At the DFT (r2SCAN) level, HfTiFe2 (Fm-3m) shows a reflectance at a wavelength of 450 nm of 57 %, a reflectance at a wavelength of 550 nm of 56 %, a reflectance at a wavelength of 633 nm of 56 % and a reflectance at a wavelength of 650 nm of 55 %.

At the DFT (r2SCAN) level, Zn4GaAl (Pmmm) shows a Bader partial charge averaged over Zn sites of -0.13 e, a Bader partial charge averaged over Ga sites of -0.10 e and a Bader partial charge averaged over Al sites of 0.64 e.

At the DFT (r2SCAN) level, the Zn3Ni–amorphous ZrO2 interface (remark: a learned potential made the glass; this method failed a lab check: effective work function on HfO₂) shows an effective work function (EWF) of 3.886 eV.

At the DFT (r2SCAN) level, BaYF5 (P2_1/m) shows a splitting of the top two valence bands of 0.03 eV.

At the DFT (r2SCAN) level, the Ca 2p core level of cubic perovskite calcium titanate (reference: calcium, in space group 225) shows a VBM-referenced binding energy (BE) of 345.50 eV, a core-level shift of -0.70 eV, an initial-state contribution to the binding energy shift of -2.94 eV and a core-hole screening contribution to the binding energy shift of 2.24 eV.

According to hybrid DFT (HSE06), SrZrGeO5 (C2/c) has a calculated energy gap of 5.49 eV.

At the r²SCAN+U level, BaNi3V2O8(OH)2 (R-3m) shows an elastic stiffness C11 of 162 GPa, an elastic stiffness C12 of 70.1 GPa, an elastic stiffness C13 of 65.8 GPa, an elastic stiffness C33 of 194 GPa, an elastic stiffness C44 of 30.3 GPa and an elastic stiffness C14 of 1.3 GPa.

According to r²SCAN+rVV10, Sn6As2Te3Se (C2/m) has a Drude plasma frequency of 4.16 eV, an rms Fermi velocity ⟨v_F²⟩^(1/2) of 6.48 ×10⁵ m/s, a product of resistivity and mean free path of 20.1 ×10⁻¹⁶ Ω m², a lowest free-carrier plasma energy of 3.90 eV, a maximum plasma frequency of 4.30 eV and a ρ0λ along the best axis of 18.5 ×10⁻¹⁶ Ω m².

According to DFT (r2SCAN), NaNbO2F2 (P21/c) has a cell volume per atom of 13.2 Å³/atom.

According to DFT (r2SCAN), Sr2FePtO6 (P2_1/c) has a Fe spin moment magnitude (with SOC) of 3.72 μB.

According to revTPSS, Fe3Ni (Immm) (on the lattice of Fe3Pt) has a density of states within about 0.2 eV of the Fermi energy of 0.978 states/eV per atom, an average band velocity magnitude at EF of 2.707 10⁵ m/s, a spin polarisation in the vicinity of the Fermi level of -67.54 % and a highest spin moment of any atom of 2.758 μB.

According to DFT (r2SCAN), the (101) SrV2O5 surface (Pmmn) has a surface energy γ of 0.83 J/m².

At the DFT (r2SCAN) level, AgAlSe2 (P3m1) shows an effective hole mass parallel to the ab plane of 0.51 mₑ and a mh* along c of 1.2 mₑ.

According to r²SCAN+rVV10, Rb3AcSb2Se6 (C2/m) has a Vzz(Ac) of 15.4 ×10²¹ V/m², an EFG asymmetry parameter η at the Ac site of 0.05, a Vzz(Sb) of -1.28 ×10²¹ V/m², an EFG asymmetry parameter η at the Sb site of 0.02, a Sb NQCC (absolute value) of 16.8 MHz and a highest Sb NQR frequency of 5.04 MHz.

At the SevenNet-l3i5 (machine-learned potential) level, TiGeO4 (I-4m2) (-2.4% (110) biaxial strain) shows a lowest optical-branch frequency at the BZ center (negative for an imaginary mode) of 157.7 1/cm.

At the r²SCAN with HSE06 band edges level, a Hf-for-Er substitution in erbium phosphate (I4_1/amd) (remark: 4f levels left out) shows a (0/+1) charge transition level above the VBM of 6.04 eV, a (0/+1) charge transition level below the CBM of 2.05 eV, a (-3/-2) charge transition level above the VBM of 7.09 eV and a (-3/-2) charge transition level below the CBM of 0.99 eV.